Calculated properties

We ran AM05+U on cubic InY₃N [Pm3̄m] and found that its lowest optical phonon frequency at Γ (imaginary shown as negative) is 113.8 cm^-1.

When the (010) surface plane of monoclinic In₂Ni₂Ca [C2/m] (6.0 Å slab) is calculated with HSE06 hybrid DFT, the E_vac − EF is 3.70 eV.

When electrons in Ge3As2Te6 [R3m] is calculated with r2SCAN with spin–orbit coupling (remark: The undoped crystal's own electrons and holes change the coefficient by 10 μV/K or more up to 10²⁰ per cm³ at 300 K, up to 10²⁰ at 600 K and up to 10²¹ at 900 K, and the second set's often at heavier doping and lower temperature too. Those values, of which some even have their sign reversed, hang on the overlap, and on giving electrons and holes the same relaxation time. r2SCAN can close a real gap. HSE06 gives these bands no gap), the S (900 K, doping 1e+18 cm⁻³) is 24 μV K⁻¹ and the S (900 K, doping 1e+19 cm⁻³) is 23 μV K⁻¹.

When titanium tin carbide MAX phase [P6₃/mmc] is calculated with OFR2, the elastic constant C33 is 282 GPa, the elastic constant C44 is 102 GPa and the elastic constant C66 is 95.3 GPa.

We ran HSE06 hybrid DFT on LiAg4F7 [P1] and found that its calculated energy band gap is 1.75 eV.

We ran r2SCAN+rVV10 with HSE06 band edges on InSe(0001) (P6̄m2)/Al₂TiO₅(010) (Cmcm) and found that its Ev(InSe) - Ev(Al₂TiO₅) is 3.40 eV and its Ec(InSe) - Ec(Al₂TiO₅) is -0.22 eV.

We ran r2SCAN meta-GGA on monoclinic Cs₂PtC₄N₄Cl₂ [C2/c] and found that its Cl quadrupolar coupling constant CQ (absolute value) is 62.4 MHz and its highest-frequency Cl NQR line is 31.2 MHz.

We ran r2SCAN meta-GGA on monoclinic Al₂GaSr₂ [C2/m] and found that its mean Bader effective charge QB of Sr is 1.32 e, its mean Bader effective charge QB of Ga is -1.99 e and its mean Bader effective charge QB of Al is -0.32 e.

We ran r2SCAN meta-GGA on chalcopyrite silver aluminium diselenide (remark: signs depend on the cell's orientation) and found that its linear electrooptic coefficient r41 (ionic term) is -1.06 pm/V and its linear electrooptic coefficient r63 (ionic term) is -0.89 pm/V.

We ran EAM (force field) on rhombohedral Ni₃CoFe [R3m] and found that its volume is 11.1 Å³/atom.

When SrGa2Si2O8 [C2/c] is calculated with r2SCAN meta-GGA, the effective hole mass 11° away from the [101̄] direction is 6.2 mₑ, the effective hole mass 14° away from the [101] direction is 22 mₑ and the hole effective mass along the b axis is 39 mₑ.

We ran r2SCAN meta-GGA on NiAl on a β-Ga₂O₃(100) substrate and found that its areal energy density of the interface is -1.93 J m-2.

When Pt(111) (Fm3̄m) on LaNi₂(111) (Fd3̄m) is calculated with r2SCAN+rVV10, the shortest interatomic distance across the interface is 2.48 Å and the contact potential difference is 2.37 eV.

When PbBi4Te7 [P-3m1] (at 300 K) is calculated with r2SCAN+rVV10, the median heat-carrier speed in the least thermally conductive direction is 0.81 km/s and the median τ of heat-carrying phonons along the direction of lowest κ is 52 ps.

We ran r2SCAN meta-GGA on Tb2O2Te [I4/mmm] (remark: 4f levels left out) and found that its first-order pressure coefficient of the electronic gap is 15.2 meV/GPa, its calculated bandgap volume deformation potential αV is -1.31 eV, its calculated logarithmic volume derivative of the minimum direct bandgap is -1.76 eV and its bulk modulus is 85.9 GPa.

When γ-MnO2 [C2/m] is calculated with MS0 (remark: not the ground state), the magnetic moment is 1.00 Bohr magnetons per atom.

When monoclinic La₃AsO₃ [C2/m] is calculated with r2SCAN meta-GGA, the number of electrons in occupied 5d states per La atom is 1.3, the DOS-weighted average of E − E_VBM over occupied La 5d states is -3.81 eV, the number of electrons in occupied 4f states per La atom is 0.2, the DOS-weighted average of E − E_VBM over occupied La 4f states is -3.11 eV, the number of electrons in occupied 4s states per As atom is 1.6 and the DOS-weighted average of E − E_VBM over occupied As 4s states is -9.47 eV.

We ran HSE06 hybrid DFT on a Sr vacancy (V_Sr) in monoclinic MgSrP₃O₂N₅ [P2₁/c] and found that its (-2/-1) defect level above the top of the valence band is 1.06 eV and its (-2/-1) defect level below the bottom of the conduction band is 4.55 eV.

When a neutral Ca vacancy (V_Ca) (13-fold site) in monoclinic AlZnCa₆ [C2/m] (simulation box of 32 atoms) is calculated with r2SCAN meta-GGA, the average outward displacement of the defect's nearest neighbors is 0.013 Å and the maximum change in position of a host atom is 0.561 Å.

When hexagonal La₅Ge₃S [P6₃/mcm] is calculated with r2SCAN meta-GGA, the plasma energy ħω_p is 1.40 eV, the Fermi velocity vF (rms) is 2.07 ×10⁵ m/s, the product of resistivity and mean free path is 56.7 ×10⁻¹⁶ Ω m², the lowest plasma frequency ωp is 1.34 eV, the maximum plasma energy ħω_p is 1.52 eV and the resistivity–mean free path product along the best axis is 43.6 ×10⁻¹⁶ Ω m².

When ZnSnSbAs [R3m] is calculated with r2SCAN+rVV10, the bulk-to-shear modulus ratio is 1.85, the longitudinal acoustic velocity is 3.97 km/s, the transverse elastic wave velocity vt is 2.23 km/s, the average sound velocity is 2.48 km/s, the Debye temperature (ΘD) is 243 K and the minimum lattice thermal conductivity κ_min is 0.51 W/m·K.

When Sr2IrAu3Sn4 [P-4m2] is calculated with r2SCAN meta-GGA, the number of electrons in occupied 5p states per Sn atom is 3.1 and the mean energy of the filled tin 5p states measured from the Fermi level is -3.26 eV.

When Fe5O4F8 [Cmmm] is calculated with r2SCAN+U, the hole mass along the a-axis is 0.67 mₑ, the hole effective mass along the b axis is 3.5 mₑ and the mh* along c is 8.0 mₑ.

We ran HSE06 hybrid DFT on rhombohedral Zn₄BeS₃Se₂ [R3m] and found that its conduction-band effective mass is 0.19 mₑ.

When orthorhombic cobalt(III) phosphate [C222₁] is calculated with r2SCAN+U, the hole mass along the a-axis is 2.7 mₑ, the mh* along c is 3.1 mₑ and the hole effective mass along the b axis is 4.5 mₑ.

We ran r2SCAN+rVV10 on monoclinic Fr₆I₅Br [C2/m] and found that its Br-site Vzz is 0.36 ×10²¹ V/m², its asymmetry parameter η of the Br EFG tensor is 0.14, its Br quadrupolar coupling constant CQ (absolute value) is 2.68 MHz and its highest-frequency Br NQR line is 1.35 MHz.

When kiddcreekite WSnCu₆S₈ is calculated with r2SCAN with spin–orbit coupling (remark: The undoped crystal's own electrons and holes change the coefficient by 10 μV/K or more up to 10¹⁸ per cm³ at 600 K and up to 10¹⁹ at 900 K, and the second set's often at heavier doping and lower temperature too. Those values hang on the gap, and on giving electrons and holes the same relaxation time. r2SCAN usually makes a gap too narrow. HSE06 gives these bands a gap of 1.60 eV), the S (undoped, τ ∝ 1/DOS, 600 K) is -612 μV K⁻¹ and the S (undoped, τ ∝ 1/DOS, 900 K) is -410 μV K⁻¹.

We ran r2SCAN meta-GGA on tetragonal Al₂AgPdLa [P4/nmm] and found that its compression modulus is 89 GPa.

We ran MACE-MPA-0 (machine-learned potential) on ScPtPd2 [P4/mmm] (at 10 GPa) (remark: without LO-TO splitting) and found that its highest optical phonon frequency at Γ is 235 cm^-1.

We ran PET-OMat-S (machine-learned potential) on cubic Cu₂P [Fm3̄m] and found that its volume is 13.7 Å³/atom.

We ran r2SCAN meta-GGA on trigonal PtNiFe₄ [P3m1] and found that its maximum local magnetic moment is 3.13 μ_B, its saturation magnetization is 2.04 T, its magnitude of the spin polarization at the Fermi level is 74 % and its E(lowest non-FM order) − E(FM) is 66 meV per magnetic atom.

When orthorhombic La₂OS₂ [Pnma] (evaluated at temperature T = 600 K) is calculated with r2SCAN meta-GGA, the phonon frequency at which cumulative κ_lat reaches 50% of the total is 42 cm^-1 and the phonon frequency at which cumulative κ_lat reaches 90% of the total is 117 cm^-1.